Computed values

[GGA-PBE] Pt2Lu (P63/mmc): conventional cell volume (Z = 2) = 110.7 Å³
[GGA-PBEsol] GaSbSe3 (Cc): conventional cell volume = 534.8 Å³, number of formula units Z = 4
[GGA-PBEsol] Al2Mo3Nb3 (Pmm2): conventional cell volume = 127.0 Å³, number of formula units Z = 1
[r²SCAN] YB6 (Pm-3m): conventional cell volume = 68.36 Å³, number of formula units Z = 1
[r²SCAN] LuBeCrO4 (Pnma): conventional cell volume (28 atoms) = 295.1 Å³, volume per atom = 10.54 Å³
[GGA-PBEsol] ZnCdSSe (Pmm2): conventional cell volume (4 atoms) = 93.91 Å³
[r²SCAN] SnHfMg2O6 (R3): conventional cell volume (hexagonal axes, Z = 3) = 337.5 Å³
[PET-OMAD-S (machine-learned potential)] MoSi2-type Au2Al: conventional cell volume = 96.57 Å³, number of formula units Z = 2, volume per atom = 16.09 Å³